Calculated properties

r²SCAN gives Ti2FeF9 (P-3m1) (remark: doubtful) a volume of the conventional unit cell of 178.2 Å³ and a number of atoms in the cell of 12.
r²SCAN predicts that Zr2GaC MAX phase has a volume of the conventional unit cell of 136.2 Å³ and a number of formula units Z of 2.
PBEsol predicts that hexagonal In2CN2O2 (P6_3/mmc) has a volume of the conventional unit cell (Z = 2) of 174.4 Å³.
r²SCAN+U predicts that monoclinic Y4U2O11 (C2) has a volume of the conventional unit cell of 463.4 Å³, a number of atoms in the cell of 34 and a volume per atom of 13.63 Å³.
HSE06 predicts that tetragonal TaPd2In (P4/mmm) has a volume of the conventional unit cell of 66.84 Å³ and a number of atoms in the cell of 4.
SevenNet-0+D3(BJ) (machine-learned potential) predicts that monoclinic C2N4O4Se3 (C2/c) has a volume of the conventional unit cell of 855.9 Å³ and a number of atoms in the cell of 52.
Stillinger-Weber (force field) gives zinc-blende HgSe a volume of the conventional unit cell of 225.2 Å³, a number of atoms in the cell of 8 and a volume per atom of 28.15 Å³.
r²SCAN+D3(BJ) predicts that 1T-SnSe2 (P-3m1) has a volume of the conventional unit cell (3 atoms) of 78.85 Å³.
r²SCAN+rVV10 predicts that monoclinic ZrSn2O6 (P2_1/c) has a volume of the conventional unit cell of 437.4 Å³, a number of atoms in the cell of 36 and a volume per atom of 12.15 Å³.
PET-MAD-S 1.6 (machine-learned potential) predicts that monoclinic La4S2TeSeH4 (C2/m) has a volume of the conventional unit cell (Z = 2) of 475.9 Å³ and a volume per atom of 19.83 Å³.
r²SCAN gives MgCd3ZnTe5 (R3m) a volume of the conventional unit cell (hexagonal axes) of 1007 Å³, a number of formula units Z of 3 and a volume per atom of 33.58 Å³.
HSEsol predicts that cubic ZrSnF6 (Fm-3m) has a volume of the conventional unit cell of 675.5 Å³ and a number of formula units Z of 4.
LDA predicts that hexagonal BN has a volume of the conventional unit cell (4 atoms) of 34.17 Å³.
HISS gives BaCa3Zn4Ge4 (C2/m) a volume of the conventional unit cell of 561.8 Å³ and a number of atoms in the cell of 24.
r²SCAN+rVV10 gives trigonal LaSiI (P-3m1) a volume of the conventional unit cell (Z = 2) of 182.9 Å³.
PET-OMAD-S (machine-learned potential) gives monoclinic HfTi7N8 (P2/m) a volume of the conventional unit cell of 152.9 Å³, a number of formula units Z of 1 and a volume per atom of 9.559 Å³.